Na3PaU2N6 (C2/m, no. 12)
functional: r2SCAN meta-GGA
formation energy relative to the convex hull: 0.0 meV/atom
cohesive energy Ec: 5.43 eV/atom
D_calc: 7.81 g/cm³
formation enthalpy with spin-orbit coupling: -1.362 eV/atom

AgBiP2Se6 (R-3, no. 148)
functional: r²SCAN+rVV10
formation energy relative to the convex hull: 0.0 meV/atom
cohesive energy Ec: 3.14 eV/atom
D_calc: 5.52 g/cm³
formation enthalpy with spin-orbit coupling: -0.210 eV/atom

Cu3SbS3 (P212121)
functional: r2SCAN meta-GGA
formation energy relative to the convex hull: 39 meV/atom
cohesive energy Ec: 3.57 eV/atom
D_calc: 5.06 g/cm³
formation enthalpy with spin-orbit coupling: -0.267 eV/atom
experiment: Cu3SbS3 (phase not stated): formation enthalpy -189.3 kJ/mol (298 K, EMF); Cu3SbS3 (skinnerite, P21/c): density 5.1 g/cm³ (calculated from X-ray cell)

CsSnPO4 (Pnma, no. 62)
functional: r2SCAN meta-GGA
formation energy relative to the convex hull: 0.0 meV/atom
cohesive energy Ec: 4.84 eV/atom
D_calc: 4.15 g/cm³
formation enthalpy with spin-orbit coupling: -2.171 eV/atom